Simulation summary

Calculations on tetragonal Pb$_{4}$CaSe$_{5}$ [I4/mmm] (temperature: 600, bands: hse06, carriers: holes, doping: 19) with phonons at Γ and the response to a field (r2SCAN+rVV10) yield an ε$_{static}$ as supplied to AMSET of 86.5 and an effective phonon energy for polar optical scattering of 19 meV. Calculations on AgAuICl [Cm] with SevenNet-0 (machine-learned potential) yield an isotropic shear modulus μ (Hill approximation) of 2.02 GPa, a Hill-averaged Young's modulus of 5.42 GPa, a ν (Hill average) of 0.345, an aggregate compressional wave velocity V$_{P}$ of 1.270 km/s, a S-wave velocity of the polycrystalline material of 0.617 km/s and a Debye temperature from elastic constants of 62.15 K.